{"formula": "Nb2Pb", "sg": "I4/mmm", "xc": "r2SCAN+SOC", "unit cell volume [Å³]": 118.9, "number of formula units Z": 2, "volume per atom [Å³]": 19.81}
{"formula": "Au2Ga2Te3Se", "sg": "C2", "xc": "r2SCAN+D3(BJ)", "unit cell volume [Å³]": 450.6, "number of formula units Z": 2}
{"formula": "CoPtNi", "sg": "P3m1", "xc": "SevenNet-l3i5 (machine-learned potential)", "unit cell volume (Z = 1) [Å³]": 39.12}
{"formula": "Nd2Ni12P7", "sg": "P-6", "xc": "GGA-PBE", "unit cell volume [Å³]": 267.3, "number of atoms in the cell": 21}
{"formula": "C2N2S", "sg": "Cmce", "xc": "r2SCAN+D3(BJ)", "unit cell volume (40 atoms) [Å³]": 764.3, "volume per atom [Å³]": 19.11}
{"formula": "DyH2I", "sg": "R-3m", "xc": "r2SCAN+rVV10", "unit cell volume (hexagonal axes) [Å³]": 420.5, "number of atoms in the cell": 24, "volume per atom [Å³]": 17.52}
{"formula": "TlSe-type InGaSe2", "xc": "Hartree-Fock", "unit cell volume [Å³]": 502.7, "number of formula units Z": 4}
{"formula": "CuInSSe", "sg": "R3m", "xc": "PET-OMat-S (machine-learned potential)", "unit cell volume (hexagonal axes, Z = 3) [Å³]": 231.8}
{"formula": "CaBeTiPb2", "sg": "P4/nmm", "xc": "GGA-PBE", "unit cell volume [Å³]": 236.1, "number of atoms in the cell": 10}
{"formula": "ordered In0.5Al0.5S0.25Se0.75", "sg": "Cm", "xc": "r2SCAN+D3(BJ)", "unit cell volume [Å³]": 419.6, "number of atoms in the cell": 16}
{"formula": "AuAgSn4", "sg": "P4/mmm", "xc": "r²SCAN", "unit cell volume (Z = 1) [Å³]": 152.9, "volume per atom [Å³]": 25.49}
{"formula": "Nb2O3", "sg": "R-3", "xc": "r²SCAN", "unit cell volume (hexagonal axes, Z = 12) [Å³]": 819.0}
{"formula": "Ni7ZnSb2As2", "sg": "I4/mmm", "xc": "r²SCAN", "unit cell volume (24 atoms) [Å³]": 363.1}
{"formula": "Mg2VRh5B2", "sg": "P4/mbm", "xc": "r2SCAN+rVV10", "unit cell volume (20 atoms) [Å³]": 252.0}
{"formula": "Cs4Fe5O10", "sg": "I-4", "xc": "r2SCAN+U", "unit cell volume [Å³]": 711.4, "number of formula units Z": 2, "volume per atom [Å³]": 18.72}
{"formula": "Zr2SO", "sg": "P-6m2", "xc": "r²SCAN", "unit cell volume (Z = 1) [Å³]": 60.01, "volume per atom [Å³]": 15.00}
{"formula": "Ti3Nb3GeSi2", "sg": "P-62m", "xc": "PET-MAD-S 1.6 (machine-learned potential)", "unit cell volume [Å³]": 144.6, "number of atoms in the cell": 9}
{"formula": "trinickel carbide", "sg": "P6322", "xc": "SevenNet-l3i5 (machine-learned potential)", "unit cell volume (Z = 2) [Å³]": 78.82, "volume per atom [Å³]": 9.852}
{"formula": "ordered Ba0.5Sr0.5SeO3", "sg": "R-3", "xc": "GGA-PBEsol", "unit cell volume (hexagonal axes, 30 atoms) [Å³]": 528.1}
{"formula": "LaSn", "sg": "Cmcm", "xc": "r²SCAN", "unit cell volume (Z = 4) [Å³]": 258.3, "volume per atom [Å³]": 32.29}
{"formula": "CuZnSi2O6", "sg": "P3m1", "xc": "r²SCAN", "unit cell volume (Z = 1) [Å³]": 94.62}
{"formula": "Lu2YO3(OH)Se", "sg": "R-3m", "xc": "optB86b-vdW", "unit cell volume (hexagonal axes, Z = 6) [Å³]": 765.2, "volume per atom [Å³]": 14.17}
{"formula": "RuNiSi2", "sg": "P21", "xc": "MACE-MPA-0 (machine-learned potential)", "unit cell volume (8 atoms) [Å³]": 97.38}
{"formula": "HfNb2", "sg": "Cmcm", "xc": "GGA-PBEsol", "unit cell volume (Z = 4) [Å³]": 225.0}